Calculated properties

Compound	Space group	Case	Method	Remark	Cell volume per atom [Å³/atom]
intermetallic AgNi6Au	P4/mmm	-	GGA-PBEsol	-	12.0
intermetallic HfAuIn	F-43m	-	PET-OMat-S (machine-learned potential)	-	22.5
cesium nickel aluminum silicide (CsNiAl2Si)	P4/nmm	-	r2SCAN+rVV10	-	21.1
BaPdSe2O6	C2/c	-	r2SCAN meta-GGA	-	17.3
Pb4S3	R-3m	-	PET-OMat-S (machine-learned potential)	-	28.2
Na2Al2Se3S	P1	-	HSE06 hybrid DFT	-	25.3
lead magnesium tin telluride (Pb2MgSnTe4)	R-3m	-	MACE-MPA-0 (machine-learned potential)	-	32.6
cesium indium antimonide (Cs2InSb)	P21/m	uniaxially strained by +0.5% along [010]	GGA-PBEsol	-	47.2
magnesium silver selenide (MgAg2Se4)	I41/a	-	HSE06 hybrid DFT	-	22.5
copper mercury aluminum selenide (CuHg2AlSe4)	I-4	-	SevenNet-l3i5 (machine-learned potential)	-	26.2
Pb2Hg4Se3S3	P1	-	GGA-PBEsol	doubtful: it relaxed to a cell whose proportions differ from the given one's by over 8%	28.7
Sc2GeSe4	Fd-3m	-	r2SCAN+rVV10	-	25.4
Nb2CTeSe	P3m1	NSP calculation	r2SCAN+rVV10	-	18.5
intermetallic ZrRhNiCu	Pmmm	uniaxially strained by +4.5% along [001]	SG4	-	14.1
intermetallic Ca2Pt2Li	Immm	-	HISS+SOC	-	20.9
hafnium titanium phosphide (HfTiP)	P-62m	uniaxially strained by +0.5% along [11-20]	PET-MAD-S 1.6 (machine-learned potential)	-	16.1